hexagonal Gd2O3 in P-3m1, U: 5, valence: 3
functional: r2SCAN+U, with Gd³⁺ and U = 5 eV
position of the highest filled 4f level by r2SCAN+U: -4.9 eV
position of the lowest empty 4f level by r2SCAN+U: 6.8 eV